Computed values

r2SCAN+U+rVV10 gives CsRbFeBr4 (space group #2) a ΔHf of -1.5 eV per atom.
r2SCAN + spin-orbit coupling predicts that Hf2ZrPd4Sb4 (space group #121) (remark: The undoped crystal's own electrons and holes change the coefficient by 10 μV/K or more up to 10¹⁹ per cm³ at 900 K, and the second set's often at heavier doping and lower temperature too. Those values hang on the gap, and on giving electrons and holes the same relaxation time. HSE06 gives these bands a gap of 0.93 eV) has an undoped electrical conductivity over relaxation time along the a axis at 600 K of 0.0040 ×10¹⁸ per Ω m s, an undoped electrical conductivity over relaxation time along the a axis at 900 K of 0.12 ×10¹⁸ per Ω m s, a ratio of c-axis electrical conductivity to relaxation time at 600 K without doping of 0.0045 ×10¹⁸ per Ω m s and a ratio of c-axis electrical conductivity to relaxation time at 900 K without doping of 0.12 ×10¹⁸ per Ω m s.
DFT (r2SCAN) predicts that K2NaAsBr2Cl4 (space group #139) (remark: doubtful: two programs disagree under PBEsol) has a hole effective mass mh* harmonically averaged over directions of 2.466 m₀.
r2SCAN+rVV10 predicts that amorphous silicon magnesium oxynitride (Mg/(Si+Mg) = 0.37, N/(N+O) = 0.3) (remark: a learned potential made the glass) has a density ρ of 2.81 g cm⁻³.
DFT (r2SCAN) predicts that IrPd8Pt2 (space group C2/m) has a magnetic moment per atom of 0.4 μB/atom.
PBEsol + spin-orbit coupling gives Y5SbP4 (space group R-3m) a dimensionless electron–phonon coupling (EPC) strength λ of 0.17, a proportion of the total e-ph coupling strength λ carried by the three lowest-lying branches of 28 %, a superconducting transition temperature of 0.00 K, a Tc^aniso of 0.00 K, a γ (with electron-phonon mass enhancement) of 4.8 mJ/(K² mol of formula units) and a N(EF) for both spins of 0.17 per eV per atom.
r2SCAN with HSE06 band edges gives a Nb-on-Ti substitution in Ti(SeO3)2 (space group #14) (remark: further charges may be stable) a zero-phonon line energy E_ZPL for capture of a hole by the defect with charge 0 of 3.34 eV, a Franck–Condon relaxation energy on hole trapping by the 0 charge state of 0.76 eV, an average vibrational quantum for hole capture by a center of charge 0 of 91 meV, a S (Huang–Rhys, lower bound) for h⁺ capture at q = 0 of 8.4 and an emission peak energy for radiative hole capture in charge state 0 of 2.58 eV.
DFT (r2SCAN) gives Ca2Pt4Sn3Sb (space group #115) a Pt 5d orbital occupancy per atom of 9.2, a mean energy of the filled platinum 5d states measured from the Fermi level of -3.62 eV, a Sn 5s orbital occupancy per atom of 1.5, a mean energy of the filled tin 5s states measured from the Fermi level of -7.91 eV, a Sn 5p orbital occupancy per atom of 2.9 and a mean energy of the filled tin 5p states measured from the Fermi level of -3.56 eV.
r2SCAN+rVV10 with HSE06 band edges predicts that a vacant As site in BaGe2As2 (space group #105) (in the growth that favours it most) has an E_form (EF at midgap) of 1.32 eV.
DFT (r2SCAN) gives Bi2RuO6 (space group #12) a VB1–VB2 splitting in the spin channel of the VBM of 0.09 eV.
DFT (r2SCAN) predicts that MgAu3In (space group #11) has an absolute value of eQV_zz/h at the indium nucleus of 87.9 MHz and a highest-frequency In NQR line of 14.3 MHz.
DFT (r2SCAN) predicts that a NbNi2(001) slab (space group #139) (11.7 Å film) has a work function of 5.1 eV.
DFT (r2SCAN) predicts that Sc3CuAu2Zn3 (space group #189) (remark: metallic, and in good metals electrons carry most of the heat) has a ratio of bulk to shear moduli (K/G) of 2.95, a longitudinal wave velocity of 4.30 km s⁻¹, a transverse wave speed cT of 2.08 km s⁻¹, a Debye velocity of 2.34 km s⁻¹, a θ_Debye of 268 K and a κ_min of 0.70 W/m·K.
r2SCAN+rVV10 shifted to the HSE06 gap gives Ba2Sr2Sb2S (space group #139) a computed optical absorption onset relative to Eg of 0.13 eV, a threshold energy for direct absorption of 10 per micrometer of 2.06 eV, a direct-transition absorption coefficient α(589 nm) of 13 per μm and a maximum theoretical PV efficiency for a 0.5-micrometer-thick absorber (direct absorption only) of 28.2 %.
r2SCAN+rVV10 gives MoP2(111) (Cmc21) grown on BaSiO3(001) (P212121) a shortest interfacial contact distance of 2.22 Å and a dipole-induced potential shift at the interface of 2.18 eV.
r2SCAN+rVV10 gives K2NiF4-type caesium tetrachlorocadmate a minimum cadmium–chlorine bond distance d_min of 2.60 Å and a minimum cesium–chlorine bond distance d_min of 3.43 Å.